A neutral missing Cl atom (v_Cl) in Cl1 O1 Ti1 in Pmmn, orthorhombic (Cl-rich) was studied in r²SCAN+U+rVV10, where its defect formation energy equals 4.25 eV.
As2 U1 in P4/nmm, tetragonal was studied in r²SCAN+rVV10, where its ΔE_f equals -0.88 eV atom⁻¹. In experiments on it, the formation enthalpy is -252 kJ/mol, or -0.8706 eV/atom (298 K).
Within r²SCAN+rVV10, Se1 Te1 in P1, triclinic is found to have an average volume per atom of 30.2 A^3/atom.
Within DFT-HSE06, Hg1 Mg1 O4 Zn2 in I-42m, tetragonal (temperature: 300) is found to have a κ_ph at room temperature along the most thermally conductive direction, from the BTE at the HSE06 level of 6.79 W m-1 K-1, a direction-averaged LTC in the isotopically pure limit at room temperature (phonon BTE at the HSE06 level) of 6.27 W m-1 K-1, a proportion of heat-carrying phonon scattering due to 4-phonon interactions at room temperature (Peierls-Boltzmann equation, HSE06 hybrid functional) of 22.0 %, a Λ at κ_cum/κ_L = 0.5 (HSE06 phonon BTE, 300 K) of 47.1 nm, a HSE06 lattice thermal conductivity in the a direction at room temperature from the phonon BTE of 6.79 W m-1 K-1 and a BTE-calculated LTC along the b axis at room temperature using HSE06 of 6.79 W m-1 K-1.